Computed values

r2SCAN+U gives TiHCl2 (C2/m) a unit cell volume of 382.4 Å³ and a number of formula units Z of 4.
r2SCAN meta-GGA predicts that scheelite lutetium niobate has a unit cell volume (24 atoms) of 285.1 Å³ and a volume per atom of 11.88 Å³.
DFT (PBE) predicts that the cesium lead oxide Cs2PbO3 (Cmcm) has a unit cell volume (24 atoms) of 573.7 Å³ and a volume per atom of 23.90 Å³.
HSE06 hybrid DFT gives CoCu2Al4 intermetallic (C2/m) a unit cell volume of 188.9 Å³, a number of formula units Z of 2 and a volume per atom of 13.49 Å³.
r2SCAN+SOC gives Ag2Ge4Sb5As (Cm) a unit cell volume of 693.0 Å³ and a number of formula units Z of 2.
r2SCAN meta-GGA predicts that MnGe (P213) has a unit cell volume (8 atoms) of 114.5 Å³ and a volume per atom of 14.31 Å³.
PET-MAD-S 1.6 (machine-learned potential) gives LiCdPtSn (F-43m) a unit cell volume (Z = 4) of 276.7 Å³ and a volume per atom of 17.29 Å³.
DFT (PBEsol) predicts that Mn2Fe3Co3 intermetallic (Pmm2) (remark: doubtful) has a unit cell volume (Z = 1) of 80.02 Å³.